Simulation summary

## EuPt2H6 (space group P4/mmm)
r2SCAN meta-GGA results
calculated band gap with spin-orbit coupling: 0.00 eV

## CsPt<sub>2</sub>Sn (space group Pmmn)
r2SCAN meta-GGA results
net moment: 0.0 μB/atom

## Pd (111)/Sr (0001) stack
r²SCAN+rVV10 results
work of separation: 2.97 J/m²
shortest distance across: 2.61 Å
contact potential: 2.47 eV

## NaBaCuF<sub>6</sub> (space group P312)
r2SCAN meta-GGA results
electron density of states mass: 22 m_e
effective density of conduction states at 300 K: 2.6e+21 per cm³
distance to the next conduction band of its spin: 0.00 eV
hole mass: 33 m_e
hole density of states mass: 21 m_e
effective density of valence states at 300 K: 2.5e+21 per cm³

## MnCo<sub>2</sub>PtN (space group P4/mmm)
r2SCAN meta-GGA results
shear modulus: 99.9 GPa
Young's modulus: 259 GPa
Poisson ratio: 0.29
density: 11.2 g/cm³
hydrostatic bulk modulus: 209 GPa
universal anisotropy index: 0.10

## Cu(O<sub>2</sub>)F (space group Pmn2<sub>1</sub>)
r2SCAN meta-GGA results
mean Bader charge (Cu): 1.32 e
mean Bader charge (O): -0.30 e
mean Bader charge (F): -0.72 e

## TaRu2 (space group Cmmm)
HSE12 results
lowest optical phonon at the zone centre (negative if imaginary): 96.64 cm⁻¹

## CdFe<sub>16</sub>Ge<sub>7</sub>O<sub>32</sub> (space group Cm)
r²SCAN+U results
remark: the magnetic order is undecided
largest atomic moment: 3.89 μB
magnetisation: 0.65 T
lead of parallel spins over the best other order: -12 meV per magnetic atom

## VMnB4 (space group P6/mmm)
r2SCAN meta-GGA results
plasma frequency: 4.32 eV
rms Fermi velocity: 4.27 ×10⁵ m/s
resistivity times mean free path: 12.0 ×10⁻¹⁶ Ω m²
lowest plasma frequency: 4.29 eV
highest plasma frequency: 4.33 eV
resistivity times mean free path along best axis: 11.9 ×10⁻¹⁶ Ω m²

## LiSi<sub>2</sub>N<sub>3</sub> (space group Cmc2<sub>1</sub>), Fe atom occupying a Li lattice site (Fe<sub>Li</sub>)
r²SCAN with HSE06 band edges results
transition level above valence band (-1/-2): 5.72 eV
transition level below conduction band (-1/-2): 0.78 eV
transition level above valence band (-2/-3): 5.81 eV
transition level below conduction band (-2/-3): 0.69 eV

## rocksalt hafnium mononitride
r2SCAN meta-GGA results
density: 13.82 g/cm³
energy above competing phases: 37 meV/atom
cohesive energy: 7.52 eV/atom
states at Fermi level: 0.30 per eV per atom
measured: density 14 g/cm³ (theoretical density), cohesive energy 8.03 eV per atom (NaCl type)

## Sc5MoN6 (space group P-1)
r2SCAN meta-GGA results
bulk modulus: 221 GPa